{"compound": "triclinic BiY3O7", "space_group": "No. 2", "method": "r2SCAN meta-GGA", "electron DOS mass mde [m0]": 0.81, "300 K effective density of conduction-band states NC [cm⁻³]": 1.8e+19, "energy of the next conduction band above the lowest one [eV]": 0.90, "hole effective mass mp* [m0]": 3.7, "density of states effective mass of holes [m0]": 5.2, "NV (300 K) [cm⁻³]": 3e+20}
{"compound": "SrMgCu2Ga2", "space_group": "P-3m1", "method": "r2SCAN meta-GGA", "bulk modulus B0 [GPa]": 64}
{"compound": "trigonal ordered WS1.25Se0.75", "space_group": "No. 156", "system": "at 1 GPa", "method": "r2SCAN+D3(BJ)", "remark": "without LO-TO splitting", "highest Γ-point phonon frequency [1/cm]": 439}
{"compound": "LaPd5 on GaN(10-10)", "method": "r2SCAN meta-GGA", "interface energy E_int [J/m2]": 0.73}
{"compound": "AcCO", "space_group": "C2/m", "method": "r2SCAN meta-GGA", "volume [Å^3/atom]": 19}
{"compound": "HfRhPd2", "space_group": "P4/mmm", "method": "r2SCAN meta-GGA", "bare Drude plasma energy [eV]": 4.40, "minimum Drude plasma frequency over polarization directions [eV]": 4.13, "energy of the lowest plasmon mode [eV]": 9.74, "total solar absorptance of an opaque surface [%]": 47, "VLT (10 nm film) [%]": 14, "hyperbolic spectral bandwidth Δ(ħω) [eV]": 0.00}
{"compound": "Y5RuCu4", "space_group": "P4/mmm", "system": "99Ru Mössbauer spectrum", "method": "r2SCAN meta-GGA", "Ru isomer shift δ (vs. Ru metal) [mm/s]": -0.12, "e²qQ for Ru [mm/s]": 0.21, "ruthenium electric field gradient (Vzz) [×10²¹ V/m²]": 2.66, "η of the EFG at Ru": 0.00}
{"compound": "monoclinic GaPt11Ge24", "space_group": "No. 10", "method": "r2SCAN meta-GGA", "density ρ [g cm⁻³]": 10.19, "decomposition energy (negative if stable) [meV atom⁻¹]": 47, "cohesive energy per atom [eV/atom]": 4.68, "electronic DOS g(EF) [per eV per atom]": 0.32}
{"compound": "tetragonal TaCuAg2Te4(110)", "space_group": "No. 111", "system": "outermost layer a half layer of Ag2Te2, subsurface CuTaTe2", "method": "r2SCAN+rVV10", "theoretical band gap at the surface [eV]": 1.29}
{"compound": "cubic PdIrSc2", "space_group": "No. 225", "method": "r2SCAN meta-GGA", "plasma frequency [eV]": 5.82, "RMS Fermi velocity [×10⁵ m/s]": 6.79, "ρ·λ [×10⁻¹⁶ Ω m²]": 10.1}
{"compound": "zinc blende ZnSe", "system": "zinc-site ruthenium (Ru_Zn)", "method": "HSE06 hybrid DFT", "ZPL energy for electron capture by the +1 charge state [eV]": 1.41, "dFC (electron capture, initial charge state +1) [eV]": 0.36, "avg. phonon energy (e⁻ capture at q = +1) [meV]": 23, "lower bound on the Huang–Rhys factor S for electron capture in charge state +1": 16.0, "classical CC-diagram barrier to nonradiative electron trapping by a defect of charge +1 [eV]": 0.77, "luminescence peak if a centre of charge +1 captures an electron radiatively [eV]": 1.05}
{"compound": "monoclinic Pr6P5", "space_group": "No. 12", "method": "r2SCAN+rVV10", "volume [Å^3/atom]": 28}